DFT results

With r2SCAN+rVV10, we obtain for C₆H₁₀Cl₂CuN₁₄ (P2₁/c) a calculated E_gap of 1.21 eV.